When positive charge carriers (holes) in orthorhombic BaSr$_2$O$_3$ (Immm) is calculated with HSE06 with spin–orbit coupling, the thermopower S with 1e+18 carriers/cm³ at 900 K is 782 μV K⁻¹, the thermopower S with 1e+19 carriers/cm³ at 900 K is 583 μV K⁻¹, the thermopower S with 1e+20 carriers/cm³ at 900 K is 384 μV K⁻¹ and the thermopower S with 1e+21 carriers/cm³ at 900 K is 180 μV K⁻¹. We ran r2SCAN on tetragonal Mn$_2$CoPt$_9$ (P4/mmm) and found that its magnetic moment per atom is 1.05 μ_B/atom. When orthorhombic Rb$_3$Ti$_2$Br$_9$ (Cmc2$_1$) is calculated with r2SCAN+U+rVV10, the linear pressure coefficient of E$_g$ is -77.5 meV/GPa, the calculated band-gap deformation potential dE_g/d ln V is 1.29 eV, the calculated direct-gap volume deformation potential a$_V$ is 1.23 eV, the volume dependence of the magnetic moment, ∂ln m/∂ln V is 0.08 and the modulus of hydrostatic compression is 16.6 GPa. When the (As$_{\mathrm{Ge}}$–Ga$_{\mathrm{Ge}}$) defect complex in rutile germanium dioxide is calculated with HSE06, the E$_b$ for As$_{\mathrm{Ge}}^{•}$ + Ga$_{\mathrm{Ge}}$′ → (As$_{\mathrm{Ge}}$–Ga$_{\mathrm{Ge}}$)$^{×}$ (energy cost of separating the pair) is 0.48 eV.